{"formula": "InScO3", "sg": "R3c", "xc": "DFT (PBE)", "unit-cell volume (hexagonal axes, 30 atoms) [Å³]": 377.1}
{"formula": "rhombohedral TiBaO₃", "sg": "R3m, No. 160", "xc": "PET-OMat-S (machine-learned potential)", "unit-cell volume (hexagonal axes, 15 atoms) [Å³]": 203.4}
{"formula": "orthorhombic La₃S₄", "sg": "Cmmm, No. 65", "xc": "r2SCAN meta-GGA", "unit-cell volume (Z = 2) [Å³]": 409.2}
{"formula": "orthorhombic InY₃S", "sg": "Cmcm, No. 63", "xc": "DFT (PBEsol)", "unit-cell volume (20 atoms) [Å³]": 507.6, "volume per atom [Å³]": 25.38}
{"formula": "WTiC2", "sg": "P-6m2", "xc": "DFT (PBE)", "unit-cell volume (Z = 1) [Å³]": 48.13}
{"formula": "Na3Ag3Bi2", "sg": "R-3m", "xc": "mBEEF", "unit-cell volume (hexagonal axes) [Å³]": 628.5, "number of formula units Z": 3, "volume per atom [Å³]": 26.19}
{"formula": "hexagonal Cu₃Pt", "sg": "P-6m2, No. 187", "xc": "r2SCAN meta-GGA", "unit-cell volume [Å³]": 50.91, "number of atoms in the cell": 4, "volume per atom [Å³]": 12.73}
{"formula": "rhombohedral Sn₂GaCuO₆", "sg": "R3, No. 146", "xc": "DFT (PBEsol)", "unit-cell volume (hexagonal axes, Z = 3) [Å³]": 340.2, "volume per atom [Å³]": 11.34}